DFT results

Within r²SCAN+U+rVV10 shifted to the HSE06 gap, KMnBrCl₂ (P4/mmm) is found to have a refractive index perpendicular to the c axis at 589 nm of 1.80 and a refractive index n in the crystallographic c direction at λ = 589 nm of 1.84.
K₄CuAgAs₂ (C2/m) was studied in r²SCAN+rVV10 shifted to the HSE06 gap, where its b-axis refractive index at 589 nm equals 2.58, its index of refraction for 589 nm light polarized perpendicular to the bc-plane equals 3.13 and its refractive index n in the crystallographic c direction at λ = 589 nm equals 3.43.